## LiBaScS3 (lithium barium scandium sulfide) (space group Cmcm)
DFT (r2SCAN) results
magnitude of CQ(Ba): 24.6 MHz
maximum barium nuclear quadrupole resonance (NQR) frequency: 12.4 MHz
EFG Vzz (Sc): 0.88 ×10²¹ V/m²
Sc quadrupolar asymmetry parameter ηQ: 0.03
magnitude of CQ(Sc): 4.68 MHz
maximum scandium nuclear quadrupole resonance (NQR) frequency: 1.00 MHz

## Hf2ZnIn (space group P4/mmm)
DFT (r2SCAN) results
magnitude of CQ(Zn): 14.1 MHz
maximum zinc nuclear quadrupole resonance (NQR) frequency: 4.23 MHz
EFG Vzz (In): -13.1 ×10²¹ V/m²
In quadrupolar asymmetry parameter ηQ: 0.00
magnitude of CQ(In): 245 MHz
maximum indium nuclear quadrupole resonance (NQR) frequency: 40.8 MHz

## Sr3Rh2O6 (strontium rhodium oxide) (space group R-3c)
DFT (r2SCAN) results
magnitude of CQ(O): 5.54 MHz
maximum oxygen nuclear quadrupole resonance (NQR) frequency: 1.63 MHz

## LaMnSi2 (lanthanum manganese silicide) (space group P2_1/m)
DFT (r2SCAN) results
magnitude of CQ(Mn): 32.0 MHz
maximum manganese nuclear quadrupole resonance (NQR) frequency: 9.36 MHz

## intermetallic CrMnFe2 (space group P4mm)
DFT (r2SCAN) results
magnitude of CQ(Mn): 6.91 MHz
maximum manganese nuclear quadrupole resonance (NQR) frequency: 2.07 MHz

## CsIn2Sn2Br7 (cesium indium tin bromide) (space group Imm2)
r2SCAN+rVV10 results
magnitude of CQ(In): 82.2 MHz
maximum indium nuclear quadrupole resonance (NQR) frequency: 13.2 MHz
EFG Vzz (Sn): -9.23 ×10²¹ V/m²
Sn quadrupolar asymmetry parameter ηQ: 0.30

## MgVF4 (magnesium vanadium fluoride) (space group Cmmm)
r2SCAN+U results
magnitude of CQ(V): 0.798 MHz
maximum vanadium nuclear quadrupole resonance (NQR) frequency: 0.161 MHz

## AlZrSbO6 (space group P4_2nm)
DFT (r2SCAN) results
magnitude of CQ(Zr): 36.1 MHz
maximum zirconium nuclear quadrupole resonance (NQR) frequency: 10.6 MHz
EFG Vzz (Sb): -4.57 ×10²¹ V/m²
Sb quadrupolar asymmetry parameter ηQ: 0.24
magnitude of CQ(Sb): 60.0 MHz
maximum antimony nuclear quadrupole resonance (NQR) frequency: 17.8 MHz

## CaRu2Zn2C (calcium ruthenium zinc carbide) (space group P4/mmm)
DFT (r2SCAN) results
magnitude of CQ(Ru): 128 MHz
maximum ruthenium nuclear quadrupole resonance (NQR) frequency: 38.2 MHz
EFG Vzz (Zn): -5.01 ×10²¹ V/m²
Zn quadrupolar asymmetry parameter ηQ: 0.00
magnitude of CQ(Zn): 14.8 MHz
maximum zinc nuclear quadrupole resonance (NQR) frequency: 4.43 MHz

## Mn4ZnGeN2 (space group P-6m2)
DFT (r2SCAN) results
magnitude of CQ(Ge): 73.0 MHz
maximum germanium nuclear quadrupole resonance (NQR) frequency: 12.0 MHz
EFG Vzz (N): 0.27 ×10²¹ V/m²
N quadrupolar asymmetry parameter ηQ: 0.57
magnitude of CQ(N): 0.134 MHz
maximum nitrogen nuclear quadrupole resonance (NQR) frequency: 0.120 MHz

## LiCaMnF6 (space group C2/c)
r2SCAN+U results
magnitude of CQ(Ca): 2.21 MHz
maximum calcium nuclear quadrupole resonance (NQR) frequency: 0.463 MHz
EFG Vzz (Mn): 10.9 ×10²¹ V/m²
Mn quadrupolar asymmetry parameter ηQ: 0.00
magnitude of CQ(Mn): 87.0 MHz
maximum manganese nuclear quadrupole resonance (NQR) frequency: 26.1 MHz

## intermetallic La8RuAl2 (space group C2/m)
DFT (r2SCAN) results
magnitude of CQ(Al): 4.24 MHz
maximum aluminum nuclear quadrupole resonance (NQR) frequency: 1.17 MHz

## BaZnCo2F8 (barium zinc cobalt fluoride) (space group P-1)
r2SCAN+U results
magnitude of CQ(Zn): 11.2 MHz
maximum zinc nuclear quadrupole resonance (NQR) frequency: 3.03 MHz
EFG Vzz (Co): 6.45 ×10²¹ V/m²
Co quadrupolar asymmetry parameter ηQ: 0.73
magnitude of CQ(Co): 65.5 MHz
maximum cobalt nuclear quadrupole resonance (NQR) frequency: 13.2 MHz

## SrZnIrO5 (strontium zinc iridium oxide) (space group C2/c)
DFT (r2SCAN) results
magnitude of CQ(Zn): 11.7 MHz
maximum zinc nuclear quadrupole resonance (NQR) frequency: 3.49 MHz

## FeSeS (space group P213)
DFT (r2SCAN) results
magnitude of CQ(S): 23.7 MHz
maximum sulfur nuclear quadrupole resonance (NQR) frequency: 11.9 MHz

## intermetallic Ni3PdCu (space group C2/m)
DFT (r2SCAN) results
magnitude of CQ(Cu): 2.86 MHz
maximum copper nuclear quadrupole resonance (NQR) frequency: 1.53 MHz

## Rb2NpS2Cl2 (space group I4/mmm)
r2SCAN+rVV10 results
magnitude of CQ(S): 3.05 MHz
maximum sulfur nuclear quadrupole resonance (NQR) frequency: 1.52 MHz
EFG Vzz (Cl): 2.48 ×10²¹ V/m²
Cl quadrupolar asymmetry parameter ηQ: 0.22
magnitude of CQ(Cl): 4.90 MHz
maximum chlorine nuclear quadrupole resonance (NQR) frequency: 2.47 MHz

## RbNi(CO3)2 (space group C2/c)
r2SCAN+U results
magnitude of CQ(Ni): 16.4 MHz
maximum nickel nuclear quadrupole resonance (NQR) frequency: 8.22 MHz
EFG Vzz (C): 2.79 ×10²¹ V/m²
C quadrupolar asymmetry parameter ηQ: 0.04

## La2BC2 (space group I4/mmm)
DFT (r2SCAN) results
magnitude of CQ(B): 3.02 MHz
maximum boron nuclear quadrupole resonance (NQR) frequency: 1.51 MHz
EFG Vzz (C): -1.56 ×10²¹ V/m²
C quadrupolar asymmetry parameter ηQ: 0.00

## intermetallic Hf2Co3Zn2 (space group C2/m)
DFT (r2SCAN) results
magnitude of CQ(Zn): 4.89 MHz
maximum zinc nuclear quadrupole resonance (NQR) frequency: 1.43 MHz

## Mn4B2S6O25 (space group P-3)
r2SCAN+U results
magnitude of CQ(S): 4.14 MHz
maximum sulfur nuclear quadrupole resonance (NQR) frequency: 2.17 MHz

## TaCoRhPd (space group Pmmm)
DFT (r2SCAN) results
magnitude of CQ(Pd): 52.2 MHz
maximum palladium nuclear quadrupole resonance (NQR) frequency: 15.0 MHz

## Ba2ZnHfS5 (barium zinc hafnium sulfide) (space group Cmc2_1)
r2SCAN+rVV10 results
magnitude of CQ(Hf): 1391 MHz
maximum hafnium nuclear quadrupole resonance (NQR) frequency: 288 MHz

## Ti5NiSb2 (titanium nickel antimonide) (space group I4/mcm)
DFT (r2SCAN) results
magnitude of CQ(Sb): 166 MHz
maximum antimony nuclear quadrupole resonance (NQR) frequency: 45.3 MHz

## intermetallic ZrZnIn2 (space group P4/mmm)
DFT (r2SCAN) results
magnitude of CQ(Zn): 14.2 MHz
maximum zinc nuclear quadrupole resonance (NQR) frequency: 4.25 MHz
EFG Vzz (In): 14.3 ×10²¹ V/m²
In quadrupolar asymmetry parameter ηQ: 0.18
magnitude of CQ(In): 267 MHz
maximum indium nuclear quadrupole resonance (NQR) frequency: 44.3 MHz

## intermetallic Sc4Co3Pd (space group P4/mmm)
DFT (r2SCAN) results
magnitude of CQ(Pd): 14.6 MHz
maximum palladium nuclear quadrupole resonance (NQR) frequency: 4.38 MHz

## intermetallic TaNbZn (space group Cmmm)
DFT (r2SCAN) results
magnitude of CQ(Zn): 4.89 MHz
maximum zinc nuclear quadrupole resonance (NQR) frequency: 1.36 MHz

## PtZnAl (space group Cmcm)
DFT (r2SCAN) results
magnitude of CQ(Al): 1.86 MHz
maximum aluminum nuclear quadrupole resonance (NQR) frequency: 0.523 MHz

## C9H14ClNO4 (space group P-1)
r2SCAN+rVV10 results
magnitude of CQ(Cl): 0.569 MHz
maximum chlorine nuclear quadrupole resonance (NQR) frequency: 0.307 MHz

## Pb2HgO2IBr (space group Cm)
r2SCAN+rVV10 results
magnitude of CQ(Br): 31.2 MHz
maximum bromine nuclear quadrupole resonance (NQR) frequency: 15.7 MHz

## Zr4In2N (zirconium indium nitride) (space group I4_1/amd)
DFT (r2SCAN) results
magnitude of CQ(N): 1.22 MHz
maximum nitrogen nuclear quadrupole resonance (NQR) frequency: 0.913 MHz

## KLiVCl6 (potassium lithium vanadium chloride) (space group C2)
r2SCAN+U+rVV10 results
magnitude of CQ(Li): 0.014 MHz
maximum lithium nuclear quadrupole resonance (NQR) frequency: 0.008 MHz
EFG Vzz (V): 9.87 ×10²¹ V/m²
V quadrupolar asymmetry parameter ηQ: 0.19
magnitude of CQ(V): 12.4 MHz
maximum vanadium nuclear quadrupole resonance (NQR) frequency: 2.65 MHz